{"compound": "monoclinic Si9O20H4", "space_group": "No. 5", "method": "DFT-r2SCAN", "electronic permittivity by r2SCAN": 2.34}
{"compound": "orthorhombic CuYPbSe2S", "space_group": "No. 63", "method": "DFT-r2SCAN", "electronic permittivity by r2SCAN": 9.93}
{"compound": "Ba2(OH)3I", "space_group": "P-62m", "method": "DFT-r2SCAN", "electronic permittivity by r2SCAN": 3.35}